rhombohedral LaPaS4 (R-3m); DFT (r2SCAN); largest eigenvalue of κ_lat (r2SCAN, phonon BTE, T = 300 K) 6.19 W/m-K